Computed values

1. La<sub>3</sub>Cu<sub>3</sub>Sb<sub>4</sub> [I-43d, #220]: DFT-r2SCAN unit-cell volume (40 atoms) 967.2 Å³, volume per atom 24.18 Å³
2. RbKNaSb [P63mc]: SOGGA unit-cell volume (Z = 2) 306.8 Å³
3. PtPd<sub>3</sub> [I4/mmm, #139]: WC unit-cell volume (8 atoms) 118.2 Å³
4. Ag<sub>2</sub>B [Immm, #71]: r²SCAN-L unit-cell volume 89.46 Å³, number of atoms in the cell 6, volume per atom 14.91 Å³